Calculated properties

When Ca3Pd2As3 (space group Cmcm) is calculated with r²SCAN, the energy above hull (E_hull) is 15 meV per atom, the cohesive energy is 3.98 eV per atom, the D(E_F) is 0.29 per eV per atom, the γ_bare is 5.44 mJ/(mol K²) and the density ρ is 5.31 g/cm^3.

We ran r²SCAN on Li5Ca7Sn11 (space group Cmcm) and found that its energy above hull (E_hull) is 37 meV per atom, its cohesive energy is 3.10 eV per atom, its D(E_F) is 0.29 per eV per atom, its γ_bare is 15.9 mJ/(mol K²), its density ρ is 4.27 g/cm^3 and its formation energy per atom including spin-orbit coupling is -0.571 eV per atom.

When VAu6In (space group P4/mmm) is calculated with r²SCAN, the energy above hull (E_hull) is 64 meV per atom, the cohesive energy is 3.52 eV per atom, the D(E_F) is 0.45 per eV per atom, the γ_bare is 8.56 mJ/(mol K²), the density ρ is 15.72 g/cm^3 and the formation energy per atom including spin-orbit coupling is -0.080 eV per atom.

When SrMg2AuSn (space group I4mm) is calculated with r²SCAN, the energy above hull (E_hull) is 47 meV per atom, the cohesive energy is 2.98 eV per atom, the D(E_F) is 0.41 per eV per atom, the γ_bare is 4.80 mJ/(mol K²), the density ρ is 5.84 g/cm^3 and the formation energy per atom including spin-orbit coupling is -0.606 eV per atom.

When TiMn4Al (space group F-43m) is calculated with r²SCAN, the energy above hull (E_hull) is 105 meV per atom, the cohesive energy is 3.63 eV per atom, the D(E_F) is 0.58 per eV per atom, the γ_bare is 8.22 mJ/(mol K²) and the density ρ is 6.12 g/cm^3.

When Fe4Co5 (space group I4/mmm) is calculated with r²SCAN, the energy above hull (E_hull) is 51 meV per atom, the cohesive energy is 4.84 eV per atom, the D(E_F) is 0.60 per eV per atom, the γ_bare is 12.78 mJ/(mol K²) and the density ρ is 8.41 g/cm^3.

When La3FeGe2 (space group Pnma) is calculated with r²SCAN, the energy above hull (E_hull) is 122 meV per atom, the cohesive energy is 4.67 eV per atom, the D(E_F) is 0.56 per eV per atom, the γ_bare is 7.98 mJ/(mol K²) and the density ρ is 6.34 g/cm^3.

When La2Rh2Al (space group Cmce) is calculated with r²SCAN, the energy above hull (E_hull) is 19 meV per atom, the cohesive energy is 5.29 eV per atom, the D(E_F) is 0.87 per eV per atom, the γ_bare is 10.25 mJ/(mol K²) and the density ρ is 7.58 g/cm^3.

We ran r²SCAN on Zr3Ru3Ge2Si (space group P-62m) and found that its energy above hull (E_hull) is 0.0 meV per atom, its cohesive energy is 6.31 eV per atom, its D(E_F) is 0.42 per eV per atom, its γ_bare is 9.00 mJ/(mol K²) and its density ρ is 8.52 g/cm^3.

We ran r²SCAN on Gd3Au4Al2 (space group C2/m) and found that its energy above hull (E_hull) is 0.0 meV per atom, its cohesive energy is 4.50 eV per atom, its D(E_F) is 0.51 per eV per atom, its γ_bare is 10.89 mJ/(mol K²), its density ρ is 11.21 g/cm^3 and its formation energy per atom including spin-orbit coupling is -0.868 eV per atom.

When Li3PaZr2S6 (space group C2/m) is calculated with r²SCAN, the energy above hull (E_hull) is 31 meV per atom, the cohesive energy is 5.09 eV per atom, the D(E_F) is 0.31 per eV per atom, the γ_bare is 8.6 mJ/(mol K²), the density ρ is 4.66 g/cm^3 and the formation energy per atom including spin-orbit coupling is -1.737 eV per atom.

We ran r²SCAN on LaMg5Ni2 (space group Immm) and found that its energy above hull (E_hull) is 39 meV per atom, its cohesive energy is 2.84 eV per atom, its D(E_F) is 0.63 per eV per atom, its γ_bare is 11.84 mJ/(mol K²) and its density ρ is 3.79 g/cm^3.